DFT results

| crystal | symmetry | system | functional | surface energy γ [J/m2] |
|---|---|---|---|---|
| Au$_2$Cu$_{13}$ | #2 | (010)-oriented surface, film 10.8 angstroms in thickness | r2SCAN | 1.60 |